Calculated properties

Compound; Symmetry; Functional; Result
CsHg(NO3)Cl2; #194; r²SCAN+rVV10; "conventional cell volume (Z = 2) 331.2 Å³; volume per atom 20.70 Å³"
B2 RuAl; -; DFT-LDA; "conventional cell volume 25.79 Å³; number of atoms in the cell 2; volume per atom 12.89 Å³"
Ge3Sb4O12; #220; r²SCAN; "conventional cell volume (Z = 4) 1175 Å³; volume per atom 15.46 Å³"
CsLaS2; #166; PET-OMAD-S (machine-learned potential); "conventional cell volume (hexagonal axes, Z = 3) 377.1 Å³; volume per atom 31.43 Å³"
CdZnSe2; #156; SevenNet-0 (machine-learned potential); "conventional cell volume 427.5 Å³; number of formula units Z 4"
Y6ScAlN8; #12; DFT-LDA; "conventional cell volume (32 atoms) 413.5 Å³; volume per atom 12.92 Å³"
KLi3Fe4F12; Pm; PBE+U; "conventional cell volume 247.0 Å³; number of formula units Z 1"
Ca6InGaO2; #225; GGA-PBEsol; "conventional cell volume 871.9 Å³; number of atoms in the cell 40"
HgTe3; C2; r²SCAN+rVV10; conventional cell volume (8 atoms) 258.5 Å³
Y4TiP5; #87; OFR2; "conventional cell volume 415.4 Å³; number of formula units Z 2; volume per atom 20.77 Å³"
CoZnS2; Cm; GGA-PBE; "conventional cell volume 153.5 Å³; number of atoms in the cell 8; volume per atom 19.18 Å³"
LaYO3; #148; HSE; "conventional cell volume (hexagonal axes, 30 atoms) 478.9 Å³; volume per atom 15.96 Å³"